r2SCAN+rVV10 run on Ta2As (P4/nmm) finished: atomic volume = 17.5 Å³/atom
r2SCAN+rVV10 run on Al2 Si2 Tb1 (No. 164), (10-11) surface plane finished: work function = 3.55 eV
r²SCAN run on Ir4 Ta3 W1 (No. 47), (0 0 1) surface plane, TaIr termination above WIr finished: work function = 4.74 eV
r²SCAN run on sodalite-type tetracalcium trialuminate, calculated at 300 K finished: median group speed of heat-conducting phonon modes = 3.3 km/s